First-principles data

| crystal | space group | system | method | remark | result |
|---|---|---|---|---|---|
| a-Pb₁₀.₈Bi₉.₂Ti₅Te₁₃.₅O₆₁.₅ | - | - | r2SCAN+rVV10 | a learned potential made the glass | density (d) 6.879 g/cm³; E 40.749 GPa; average number of nearest neighbors per cation 4.866; average bond length 2.219 angstrom; energy of formation ΔEf -1.546 eV/atom |
| Cr6Pt | C2/m | - | r2SCAN meta-GGA | - | theoretical density 8.09 g/cm³; decomposition energy (negative if stable) 304 meV per atom; cohesive energy (E_coh) 3.63 eV/atom; electronic DOS g(EF) 0.51 per eV per atom |
| tetragonal Ga₅RhNp | P4/mmm | - | r2SCAN meta-GGA | - | theoretical density 9.02 g/cm³; decomposition energy (negative if stable) -34 meV per atom; cohesive energy (E_coh) 4.00 eV/atom; electronic DOS g(EF) 0.32 per eV per atom |
| Sc2Ag2Cu2InGa | P-4m2 | 1 + 1 superlattice | r2SCAN meta-GGA | - | theoretical density 7.592 g/cm³; average nearest-neighbor distance 2.773 angstrom; cell length a 4.554 angstrom; c 6.510 angstrom; average distance between In and its 8 nearest neighbours 2.851 angstrom; average distance between Ga and its 8 nearest neighbours 2.749 angstrom |
| Al0.4B0.29Si0.26Zr0.05Ox glass | - | - | r2SCAN+rVV10 | a learned potential made the glass | density (d) 2.643 g/cm³; E 77.635 GPa; average number of nearest neighbors per cation 4.004; average bond length 1.679 angstrom; energy of formation ΔEf -2.946 eV/atom |
| cubic Na₃SF | Pm3̄m | - | r2SCAN meta-GGA | - | theoretical density 2.37 g/cm³; decomposition energy (negative if stable) 48 meV per atom; cohesive energy (E_coh) 3.31 eV/atom |
| Zr6TaNb2C2N7 | R-3m | - | r2SCAN meta-GGA | - | theoretical density 8.17 g/cm³; cohesive energy (E_coh) 7.34 eV/atom; electronic DOS g(EF) 0.207 per eV per atom |
| a-Al₁₈Si₉B₇.₁Zr₃.₄O₆₂.₅ | - | - | r2SCAN+rVV10 | a learned potential made the glass | density (d) 2.882 g/cm³; E 95.838 GPa; average number of nearest neighbors per cation 4.190; average bond length 1.742 angstrom; energy of formation ΔEf -3.033 eV/atom |
| Rb2SnCl2F2 | Pnma | - | r2SCAN+rVV10 | - | theoretical density 3.52 g/cm³; decomposition energy (negative if stable) 28 meV per atom; cohesive energy (E_coh) 3.70 eV/atom |
| monoclinic Sn₃GaAs₅ | Cm | - | r2SCAN+rVV10 | - | theoretical density 6.34 g/cm³; decomposition energy (negative if stable) 23 meV per atom; cohesive energy (E_coh) 3.33 eV/atom; electronic DOS g(EF) 0.25 per eV per atom |
| Ba3LaNb3O12 | R3m | - | r2SCAN meta-GGA | - | theoretical density 6.42 g/cm³ |
| Ta2As | Pnnm | - | r2SCAN+rVV10 | - | theoretical density 14.36 g/cm³; decomposition energy (negative if stable) 3 meV per atom; cohesive energy (E_coh) 7.08 eV/atom; electronic DOS g(EF) 0.41 per eV per atom |
| MoCrP2 | P-6m2 | - | r2SCAN meta-GGA | - | theoretical density 6.18 g/cm³; decomposition energy (negative if stable) 95 meV per atom; cohesive energy (E_coh) 4.52 eV/atom; electronic DOS g(EF) 0.32 per eV per atom |
| triclinic WTi₂O₇ | P1 | - | r2SCAN+rVV10 | - | theoretical density 5.25 g/cm³; decomposition energy (negative if stable) 43 meV per atom; cohesive energy (E_coh) 6.74 eV/atom; electronic DOS g(EF) 0.03 per eV per atom |
| monoclinic BiNdSr₂O₆ | P2₁/c | - | HSE06 hybrid DFT | - | theoretical density 6.71 g/cm³; decomposition energy (negative if stable) -23 meV per atom |
| tetragonal Zn₄PtMg₅ | P4/mmm | - | r2SCAN meta-GGA | - | theoretical density 5.67 g/cm³ |
| tetragonal In₂Cu₂NiAgZr₂ | P4̄m2 | - | r2SCAN meta-GGA | - | theoretical density 8.708 g/cm³; average nearest-neighbor distance 2.761 angstrom; cell length a 4.531 angstrom; c 6.555 angstrom; average nearest-neighbor distance at the 8-coordinate Ag site 2.847 angstrom |
| orthorhombic LiCsSiTe₃ | C222₁ | - | r2SCAN+rVV10 | - | theoretical density 4.32 g/cm³; cohesive energy (E_coh) 3.20 eV/atom |
| monoclinic HfI₂Cl₂ | P2/c | - | r2SCAN+rVV10 | - | theoretical density 4.86 g/cm³; decomposition energy (negative if stable) 6 meV per atom; cohesive energy (E_coh) 4.03 eV/atom |
| orthorhombic Pt₃CaO₆ | Cmmm | - | r2SCAN meta-GGA | - | theoretical density 10.08 g/cm³; decomposition energy (negative if stable) -37 meV per atom; cohesive energy (E_coh) 4.86 eV/atom |
| cubic ordered W₀.₇₅Mo₀.₂₅ | Pm3̄n | - | r2SCAN+rVV10 | - | theoretical density 16.84 g/cm³; decomposition energy (negative if stable) 135 meV per atom; cohesive energy (E_coh) 7.67 eV/atom; electronic DOS g(EF) 0.34 per eV per atom |
| monoclinic In₃ScO₃ | Cm | - | r2SCAN meta-GGA | - | theoretical density 5.74 g/cm³; decomposition energy (negative if stable) 125 meV per atom; cohesive energy (E_coh) 4.74 eV/atom; electronic DOS g(EF) 0.02 per eV per atom |
| orthorhombic HoPbLiSe₃ | Pnma | - | r2SCAN+rVV10 | - | theoretical density 7.01 g/cm³; decomposition energy (negative if stable) 74 meV per atom |
| Zr3TiN4 | P-6m2 | - | DFT (PBEsol) | - | theoretical density 6.99 g/cm³; decomposition energy (negative if stable) 58 meV per atom; electronic DOS g(EF) 0.11 per eV per atom |
| Si0.72Ca0.17Y0.11Ox glass | - | - | r2SCAN+rVV10 | a learned potential made the glass | mass per unit volume 2.77 g/cm³ |
| cubic IrCr₃Cd₂Se₈ | P4₃32 | - | r2SCAN meta-GGA | - | theoretical density 6.38 g/cm³; decomposition energy (negative if stable) 16 meV per atom; cohesive energy (E_coh) 3.59 eV/atom |
| monoclinic TiCr₂O₈ | C2/m | - | r2SCAN+rVV10 | - | theoretical density 3.24 g/cm³; decomposition energy (negative if stable) 1 meV per atom; cohesive energy (E_coh) 5.34 eV/atom |
| amorphous arsenic-selenium (12 at.% As and 88 at.% Se) | - | - | r2SCAN+rVV10 | a learned potential made the glass | mass per unit volume 4.25 g/cm³ |
| rhombohedral Ni₄MgO₈ | R3̄m | - | r2SCAN+U | - | theoretical density 4.76 g/cm³; decomposition energy (negative if stable) 55 meV per atom |
| Cs2Ta2Te3S3 | Cm | - | r2SCAN+rVV10 | - | theoretical density 4.83 g/cm³; cohesive energy (E_coh) 4.36 eV/atom |
| orthorhombic Al₆Cu₆Er | Immm | - | r2SCAN meta-GGA | - | theoretical density 6.41 g/cm³; decomposition energy (negative if stable) -27 meV per atom; electronic DOS g(EF) 0.23 per eV per atom |
| trigonal Ni₂BaF₆ | P3̄1m | - | r2SCAN+U | - | theoretical density 4.48 g/cm³; decomposition energy (negative if stable) 28 meV per atom |